First-principles data

Task: estimate the DFT (PBEsol) result for Al3P2As [I-4m2].
Answer: static ε$_r$ 11

Task: estimate the r2SCAN meta-GGA result for K$_2$CdSnS$_4$ [#82] (at a pressure of 1 GPa).
Answer: static ε$_r$ 11

Q: What does r2SCAN meta-GGA give for Zr$_2$TiPt$_4$Sb$_4$ [#121]?
A: The static ε$_r$ is 20.

Task: estimate the DFT (PBEsol) result for Zn$_2$Ge$_2$P$_3$Sb [#5] (remark: doubtful).
Answer: static ε$_r$ 17

Task: estimate the PBE+D3 result for Ba$_2$TbNbO$_6$ [#87].
Answer: static ε$_r$ 46
Measurements on Ba(Tb0.5Nb0.5)O3 (alloy) find a static permittivity of 39 (ceramic, microwave frequency).

Q: What does r2SCAN meta-GGA give for NaErSe2 [R-3m]?
A: The static ε$_r$ is 13.

Q: What does DFT (PBEsol) give for InB$_3$N$_4$ [#215]?
A: The static ε$_r$ is 13.

Q: What does DFT (PBEsol) give for Cs$_2$PdS$_2$ [#71]?
A: The static ε$_r$ is 10.

Task: estimate the r2SCANh result for cubic sodium wolframate.
Answer: static ε$_r$ 6
When it is measured, the static permittivity is 5.7 (ceramic, microwave frequency, cold sintered, optimized sintering and heat treatment).

Task: estimate the r2SCAN+U and HSE06 result for MgMn$_3$CrO$_8$ [#8].
Answer: static ε$_r$ 11

Task: estimate the r2SCAN and HSE06 result for Gd$_3$MnGaS$_7$ [#173].
Answer: static ε$_r$ 17

Task: estimate the r2SCAN+U and HSE06 result for PbCo2(HPO3)3 [Cm].
Answer: static ε$_r$ 15